SrYBr5 (P2_1/m) | r2SCAN+rVV10 shifted to the HSE06 gap | static refractive index n(0): 1.89 | ion-clamped dielectric constant: 3.57 | index of refraction n for 589 nm light: 1.93 | birefringence Δn at long wavelengths: 0.025 | Δn(589 nm): 0.028 | reciprocal dispersive power: 28
Pb2SnCl6 (P4_2/mnm) | r2SCAN shifted to the HSE06 gap+SOC | static refractive index n(0): 2.08 | ion-clamped dielectric constant: 4.33 | index of refraction n for 589 nm light: 2.21 | birefringence Δn at long wavelengths: 0.002 | Δn(589 nm): 0.039 | energy at which direct absorption first reaches 1 per micrometre: 2.92 eV
Tl2CaCoF6 (R-3m) | r2SCAN+U shifted to the HSE06 gap | static refractive index n(0): 1.76 | ion-clamped dielectric constant: 3.09 | index of refraction n for 589 nm light: 1.79 | reciprocal dispersive power: 35 | energy at which direct absorption first reaches 1 per micrometre: 5.44 eV | theoretical blueshift of the absorption onset from the bandgap: 1.22 eV
Sr6ZnRu2O12 (C2/m) | r2SCAN shifted to the HSE06 gap | static refractive index n(0): 2.28 | ion-clamped dielectric constant: 5.19 | index of refraction n for 589 nm light: 2.51 | birefringence Δn at long wavelengths: 0.138 | Δn(589 nm): 0.263 | energy at which direct absorption first reaches 1 per micrometre: 2.62 eV
Cs2SiSe4 (C2/m) | r2SCAN+rVV10 shifted to the HSE06 gap | static refractive index n(0): 2.13 | ion-clamped dielectric constant: 4.54 | index of refraction n for 589 nm light: 2.26 | birefringence Δn at long wavelengths: 0.334 | Δn(589 nm): 0.444 | reciprocal dispersive power: 11
KLiMnS2 (I-4m2) | r2SCAN shifted to the HSE06 gap | static refractive index n(0): 2.03 | ion-clamped dielectric constant: 4.11 | index of refraction n for 589 nm light: 2.10 | birefringence Δn at long wavelengths: 0.116 | Δn(589 nm): 0.144 | reciprocal dispersive power: 18
SrTiTeO6 (P-31c) | r2SCAN shifted to the HSE06 gap | static refractive index n(0): 1.90 | ion-clamped dielectric constant: 3.63 | index of refraction n for 589 nm light: 1.94 | birefringence Δn at long wavelengths: 0.109 | Δn(589 nm): 0.122 | reciprocal dispersive power: 31
K2ZnHfO4 (I-4) | r2SCAN shifted to the HSE06 gap | static refractive index n(0): 1.72 | ion-clamped dielectric constant: 2.97 | index of refraction n for 589 nm light: 1.75 | birefringence Δn at long wavelengths: 0.026 | Δn(589 nm): 0.027 | reciprocal dispersive power: 44
CsCdPdF5 (Imma) | r2SCAN shifted to the HSE06 gap | static refractive index n(0): 1.60 | ion-clamped dielectric constant: 2.56 | index of refraction n for 589 nm light: 1.62 | birefringence Δn at long wavelengths: 0.036 | Δn(589 nm): 0.040 | reciprocal dispersive power: 43
PuCl6 (R-3) | r2SCAN+rVV10 shifted to the HSE06 gap | static refractive index n(0): 2.26 | ion-clamped dielectric constant: 5.12 | index of refraction n for 589 nm light: 2.94 | birefringence Δn at long wavelengths: 0.013 | Δn(589 nm): 0.059 | energy at which direct absorption first reaches 1 per micrometre: 1.79 eV
TlTmS2 (R-3m) | r2SCAN+rVV10 shifted to the HSE06 gap | static refractive index n(0): 2.60 | ion-clamped dielectric constant: 6.75 | index of refraction n for 589 nm light: 2.78 | birefringence Δn at long wavelengths: 0.100 | Δn(589 nm): 0.125 | energy at which direct absorption first reaches 1 per micrometre: 3.29 eV
ScPO4 (P63mc) | r2SCAN shifted to the HSE06 gap | static refractive index n(0): 1.46 | ion-clamped dielectric constant: 2.13 | index of refraction n for 589 nm light: 1.48 | birefringence Δn at long wavelengths: 0.000 | Δn(589 nm): 0.000 | reciprocal dispersive power: 45
tetragonal yttrium(III) phosphate | r2SCAN shifted to the HSE06 gap | static refractive index n(0): 1.73 | ion-clamped dielectric constant: 2.98 | index of refraction n for 589 nm light: 1.74 | birefringence Δn at long wavelengths: 0.073 | Δn(589 nm): 0.076 | reciprocal dispersive power: 72; vs measured: refractive index = 1.72, size of the birefringence = 0.095 (xenotime, at 589 nm)
Li3CeBi2 (P-3m1) | r2SCAN shifted to the HSE06 gap | static refractive index n(0): 3.82 | ion-clamped dielectric constant: 14.6 | index of refraction n for 589 nm light: 4.03 | birefringence Δn at long wavelengths: 0.003 | Δn(589 nm): 0.488 | energy at which direct absorption first reaches 1 per micrometre: 1.05 eV
Rb2SnBr2Cl4 (I4/mmm) | r2SCAN+rVV10 shifted to the HSE06 gap | static refractive index n(0): 1.79 | ion-clamped dielectric constant: 3.19 | index of refraction n for 589 nm light: 1.83 | birefringence Δn at long wavelengths: 0.046 | Δn(589 nm): 0.057 | reciprocal dispersive power: 27
Ba2OS (Pnma) | r2SCAN+rVV10 shifted to the HSE06 gap | static refractive index n(0): 1.99 | ion-clamped dielectric constant: 3.97 | index of refraction n for 589 nm light: 2.07 | birefringence Δn at long wavelengths: 0.023 | Δn(589 nm): 0.037 | reciprocal dispersive power: 17
Ca(HF)(AsF6)2 (P2_1/c) | r2SCAN shifted to the HSE06 gap | static refractive index n(0): 1.39 | ion-clamped dielectric constant: 1.92 | index of refraction n for 589 nm light: 1.39 | birefringence Δn at long wavelengths: 0.016 | Δn(589 nm): 0.017 | reciprocal dispersive power: 100
Cs2PdSb2 (Cmcm) | r2SCAN+rVV10 shifted to the HSE06 gap | static refractive index n(0): 3.01 | ion-clamped dielectric constant: 9.08 | index of refraction n for 589 nm light: 3.12 | birefringence Δn at long wavelengths: 0.187 | Δn(589 nm): 0.423 | energy at which direct absorption first reaches 1 per micrometre: 1.47 eV
Pb3CuO4 (Cmcm) | r2SCAN+rVV10 shifted to the HSE06 gap | static refractive index n(0): 2.23 | ion-clamped dielectric constant: 4.96 | index of refraction n for 589 nm light: 2.42 | birefringence Δn at long wavelengths: 0.309 | Δn(589 nm): 0.586 | energy at which direct absorption first reaches 1 per micrometre: 2.67 eV
C8H20ClCrNO3 (C2) | r2SCAN+rVV10 shifted to the HSE06 gap | static refractive index n(0): 1.70 | ion-clamped dielectric constant: 2.90 | index of refraction n for 589 nm light: 1.73 | birefringence Δn at long wavelengths: 0.052 | Δn(589 nm): 0.057 | reciprocal dispersive power: 32
Sm3SbO7 (Cmcm) | r2SCAN shifted to the HSE06 gap | static refractive index n(0): 1.95 | ion-clamped dielectric constant: 3.81 | index of refraction n for 589 nm light: 1.98 | birefringence Δn at long wavelengths: 0.007 | Δn(589 nm): 0.007 | reciprocal dispersive power: 42
K2NiCl6 (Fm-3m) | r2SCAN+U+rVV10 shifted to the HSE06 gap | static refractive index n(0): 2.20 | ion-clamped dielectric constant: 4.82 | index of refraction n for 589 nm light: 2.83 | energy at which direct absorption first reaches 1 per micrometre: 2.21 eV | theoretical blueshift of the absorption onset from the bandgap: 0.69 eV | energy at which direct absorption first reaches 10 per micrometre: 2.33 eV
Ba4HfTi3O12 (I4mm) | r2SCAN shifted to the HSE06 gap | static refractive index n(0): 2.19 | ion-clamped dielectric constant: 4.78 | index of refraction n for 589 nm light: 2.26 | birefringence Δn at long wavelengths: 0.027 | Δn(589 nm): 0.039 | reciprocal dispersive power: 23
SrEuTiO4 (I4mm) | r2SCAN shifted to the HSE06 gap | static refractive index n(0): 3.24 | ion-clamped dielectric constant: 10.5 | index of refraction n for 589 nm light: 1.52 | birefringence Δn at long wavelengths: 0.890 | Δn(589 nm): 0.548 | energy at which direct absorption first reaches 1 per micrometre: 0.83 eV
potassium hexachlorotantalate(V) (C2/c) | r2SCAN+rVV10 shifted to the HSE06 gap | static refractive index n(0): 1.96 | ion-clamped dielectric constant: 3.82 | index of refraction n for 589 nm light: 2.04 | birefringence Δn at long wavelengths: 0.015 | Δn(589 nm): 0.022 | reciprocal dispersive power: 15
RbCaBi (P4/nmm) | r2SCAN+rVV10 shifted to the HSE06 gap | static refractive index n(0): 2.61 | ion-clamped dielectric constant: 6.81 | index of refraction n for 589 nm light: 3.28 | birefringence Δn at long wavelengths: 0.034 | Δn(589 nm): 0.206 | energy at which direct absorption first reaches 1 per micrometre: 1.67 eV
CH2ClHgN5 (P2_1/c) | r2SCAN+rVV10 shifted to the HSE06 gap | static refractive index n(0): 1.91 | ion-clamped dielectric constant: 3.64 | index of refraction n for 589 nm light: 1.95 | birefringence Δn at long wavelengths: 0.214 | Δn(589 nm): 0.230 | reciprocal dispersive power: 32
C26H24N6O8 (P-1) | r2SCAN+rVV10 shifted to the HSE06 gap | static refractive index n(0): 1.83 | ion-clamped dielectric constant: 3.34 | index of refraction n for 589 nm light: 1.89 | birefringence Δn at long wavelengths: 0.251 | Δn(589 nm): 0.281 | reciprocal dispersive power: 18
C2H8N2O7V2Zn2 (P2_1) | r2SCAN+U+rVV10 shifted to the HSE06 gap | static refractive index n(0): 1.88 | ion-clamped dielectric constant: 3.52 | index of refraction n for 589 nm light: 1.92 | birefringence Δn at long wavelengths: 0.056 | Δn(589 nm): 0.061 | reciprocal dispersive power: 28
Al2Si2O7 (C2/m) | r2SCAN shifted to the HSE06 gap | static refractive index n(0): 1.66 | ion-clamped dielectric constant: 2.77 | index of refraction n for 589 nm light: 1.67 | birefringence Δn at long wavelengths: 0.037 | Δn(589 nm): 0.038 | reciprocal dispersive power: 87; vs measured: Al2Si2O7 (high-pressure phase): refractive index = 1.757 (at 589 nm, mean index, synthesised above about 100 kbar, possible OH content)
Sr2Mn2SnO8 (C2/m) | r2SCAN+U shifted to the HSE06 gap | static refractive index n(0): 2.06 | ion-clamped dielectric constant: 4.26 | index of refraction n for 589 nm light: 2.14 | birefringence Δn at long wavelengths: 0.145 | Δn(589 nm): 0.177 | reciprocal dispersive power: 17
CsGeVF6 (P1) | r2SCAN+U shifted to the HSE06 gap | static refractive index n(0): 1.51 | ion-clamped dielectric constant: 2.29 | index of refraction n for 589 nm light: 1.53 | birefringence Δn at long wavelengths: 0.045 | Δn(589 nm): 0.047 | reciprocal dispersive power: 54